Simulation summary

r2SCAN+SOC predicts that mobile holes (h⁺) in Hf2Pt2AlSb in I-42d (remark: The undoped crystal's own electrons and holes change the coefficient by 10 μV/K or more up to 10¹⁸ per cm³ at 900 K, and the second set's often at heavier doping and lower temperature too. Those values hang on the gap, and on giving electrons and holes the same relaxation time. HSE06 gives these bands a gap of 1.24 eV) has a 600 K Seebeck coefficient when doped to 1e+18 carriers per cubic centimeter of 668 μV K⁻¹, a 600 K Seebeck coefficient when doped to 1e+19 carriers per cubic centimeter of 470 μV K⁻¹, a 600 K Seebeck coefficient when doped to 1e+20 carriers per cubic centimeter of 275 μV K⁻¹ and a 600 K Seebeck coefficient when doped to 1e+21 carriers per cubic centimeter of 102 μV K⁻¹.
r2SCAN meta-GGA gives BaPd5Sb3 in Cmcm a DOS at EF with SOC of 0.41 per eV per atom.